Within r2SCAN meta-GGA, IrNiP (P4/nmm, #129) is found to have an elastic constant C33 of 477.0 GPa, an elastic constant C44 of 69.15 GPa, a Poisson's ratio (Hill average) of 0.357, a longitudinal speed of sound in a polycrystal of 5.321 km/s, a transverse speed of sound in a polycrystal of 2.509 km/s and an elastic Debye temperature of 366.4 K.
Hf4RuAl (I422) was studied in r2SCAN meta-GGA, where its elastic constant C33 equals 177.4 GPa, its elastic constant C44 equals 40.32 GPa, its Poisson's ratio (Hill average) equals 0.367, its longitudinal speed of sound in a polycrystal equals 3.926 km/s, its transverse speed of sound in a polycrystal equals 1.802 km/s and its elastic Debye temperature equals 224.3 K.